First-principles data

Task: estimate the r2SCAN result for LiGdHfO4 (P2_1/m).
Answer: theoretical minimum direct band gap 4.63 eV

Task: estimate the r2SCAN result for InN (F-43m) (+2.4% biaxial (001) strain at constant perpendicular cell length).
Answer: mean NN distance 2.202 Å, smallest first-neighbour distance of nitrogen 2.202 Å and longest center-to-vertex distance in the N coordination polyhedron 2.202 Å

Q: What does LDA give for cubic perovskite PbMoO3 (Pm-3m) (compare: mixture)?
A: The volume V calculated within the local density approximation (LDA) is 12.25 Å3/atom, the E_f (LDA) is -1.864 eV atom⁻¹ and the highest LDA on-site magnetic moment is 0.00 μ_B.

Task: estimate the r2SCAN result for Ti2Rh3 (I4/mmm).
Answer: elastic modulus c11 255 GPa, elastic modulus c12 222 GPa, elastic modulus c13 158 GPa, elastic modulus c33 267 GPa, elastic modulus c44 59.2 GPa and elastic modulus c66 92.6 GPa

Q: What does r²SCAN+SOC give for carbon incorporated on the germanium sublattice (C_Ge) (site 6 of 8) in ordered Sn0.125Si0.375Ge0.5 (Pm) (site fraction 1/16)?
A: The theoretical E_gap (HOMO-LUMO) is 0.000 eV.

Q: What does GFN1-xTB (tight binding) give for ordered Ge0.5Si0.5C (R3m) (uniaxial strain ε = +0.5% along [0001])?
A: The theoretical lowest direct band-gap energy E_dir is 1.903 eV.

Task: estimate the r2SCAN result for NiCuGa6 (Cmmm).
Answer: E_f -0.1 eV atom⁻¹

Q: What does r²SCAN shifted to the HSE06 gap give for ordered PbZr0.8Ti0.2O3 (Cm)?
A: The index of refraction at 589 nm along a principal axis tilted 24° from a is 2.34, the refractive index (589 nm, 25° from c) is 2.39 and the real part of the refractive index for E ∥ b at 589 nm is 2.40.

Task: estimate the r2SCAN result for Y2O2Se (I4/mmm).
Answer: V_zz(Se) -4.80 ×10²¹ V/m² and selenium electric field gradient (EFG) asymmetry parameter 0.00

Task: estimate the r²SCAN+U and PBEsol+U result for CoPt3O6 (Cmmm).
Answer: wavenumber of the most intense infrared band 635 1/cm, intensity of the strongest IR band 1586 km/mol, total intensity of the IR-active modes 3736 km/mol and highest polar longitudinal optical phonon frequency 734 1/cm

Q: What does r2SCAN give for Zn2SnSiAs4 (I-42m)?
A: The specific heat at constant volume at 298 K is 0.319 kJ/(kg K).

Task: estimate the r2SCAN result for Pd3Cu2In2 (C2/m).
Answer: electronic density of states at the Fermi level N(E_F) 0.33 per eV per atom